| crystal | symmetry | system | theory | result | measured |
|---|---|---|---|---|---|
| MgY | Pm-3m | constrained to the MgLa lattice | DFT-HSE06 | elastic constant C44 35.27 GPa; speed of sound (longitudinal, polycrystalline) 4.311 km/s; transverse sound velocity vt of the polycrystalline aggregate 2.690 km/s; elastic Debye temperature θD 278.6 K | unstrained MgY (Pm-3m): C44 39 GPa |
| RbPbIrH6 | P3m1 | - | PET-OMat-S (machine-learned potential) | elastic constant C44 17.75 GPa; ν_VRH 0.248; speed of sound (longitudinal, polycrystalline) 2.677 km/s; transverse sound velocity vt of the polycrystalline aggregate 1.550 km/s; elastic Debye temperature θD 204.5 K | - |
| YCuOTe | P4/nmm | - | SevenNet-0 (machine-learned potential) | elastic constant C44 12.50 GPa; ν_VRH 0.371; speed of sound (longitudinal, polycrystalline) 4.142 km/s; transverse sound velocity vt of the polycrystalline aggregate 1.877 km/s; elastic Debye temperature θD 236.2 K | - |
| TiCu2 | P6/mmm | - | EAM (force field) | elastic constant C44 24.55 GPa; ω_max(Γ) of the simulation cell 237.9 1/cm; ν_VRH 0.316; speed of sound (longitudinal, polycrystalline) 4.830 km/s; transverse sound velocity vt of the polycrystalline aggregate 2.504 km/s; elastic Debye temperature θD 346.0 K | - |
| LaLu5Ru4Ni2 | I4/mmm | - | PET-OMat-S (machine-learned potential) | elastic constant C44 33.83 GPa; ν_VRH 0.314; speed of sound (longitudinal, polycrystalline) 3.841 km/s; transverse sound velocity vt of the polycrystalline aggregate 2.002 km/s; elastic Debye temperature θD 250.4 K | - |
| Hf6NO | P-31c | - | MACE-MPA-0 (machine-learned potential) | elastic constant C44 72.31 GPa; ν_VRH 0.311 | - |
| ScTiSi | P4/nmm | - | PET-OMat-S (machine-learned potential) | elastic constant C44 51.74 GPa; ν_VRH 0.280 | - |
| BaMg4Ge3 | P4/mmm | - | PET-OMAD-S (machine-learned potential) | elastic constant C44 37.82 GPa; ν_VRH 0.202; speed of sound (longitudinal, polycrystalline) 4.758 km/s; transverse sound velocity vt of the polycrystalline aggregate 2.906 km/s; elastic Debye temperature θD 335.5 K | - |
| PbMnCdF6 | P312 | - | PET-OMat-S (machine-learned potential) | elastic constant C44 28.46 GPa; ν_VRH 0.346; speed of sound (longitudinal, polycrystalline) 4.001 km/s; transverse sound velocity vt of the polycrystalline aggregate 1.943 km/s; elastic Debye temperature θD 253.2 K | - |
| MnFeSi2 | Fm-3m | - | DFT-PBEsol | elastic constant C44 124.0 GPa; ν_VRH 0.292; speed of sound (longitudinal, polycrystalline) 7.932 km/s; transverse sound velocity vt of the polycrystalline aggregate 4.301 km/s; elastic Debye temperature θD 655.0 K | - |